Calculated properties

PET-OMAD-S (machine-learned potential) run on Al5P4As [Imm2] finished: unit cell volume = 418.3 Å³, number of formula units Z = 2
PET-OMAD-S+D3(BJ) (machine-learned potential) run on chalcopyrite GaAgS2 [I-42d] finished: unit cell volume (Z = 4) = 325.0 Å³, volume per atom = 20.31 Å³
r²SCAN run on CuRu7 [P-3m1] finished: unit cell volume (16 atoms) = 213.4 Å³
r²SCAN run on AuPdBaGe2 [P4/nmm] finished: unit cell volume (10 atoms) = 218.3 Å³